Computed values

formula; space group; method; constant-volume heat capacity at 50 K [J/(mol K)]; constant-volume heat capacity at 100 K [J/(mol K)]; constant-volume heat capacity at 200 K [J/(mol K)]; constant-volume heat capacity at 298 K [J/(mol K)]; constant-volume heat capacity at 600 K [J/(mol K)]; constant-volume heat capacity at 1000 K [J/(mol K)]
ZnTi(SO4)3; R3c, no. 161; r²SCAN; 53; 122; 212; 272; 360; 398